DFT results

formula & symmetry & theory & result \\
\hline
orthorhombic CsSmGeSe4 & P2_12_12_1 & r²SCAN-L & E_form -1.30 eV per atom \\
tetragonal ordered AlP0.8Sb0.2 & I-4 & PET-MAD-S 1.6 (machine-learned potential) & elastic stiffness coefficient c44 55.77 GPa; maximum phonon frequency at Γ (simulation cell) 418.8 1/cm; VRH Poisson's ratio 0.249; empirically estimated Vickers hardness 6.441 GPa; longitudinal sound speed in the polycrystalline material 6.684 km s⁻¹; transverse sound velocity vt of the polycrystalline aggregate 3.862 km s⁻¹ \\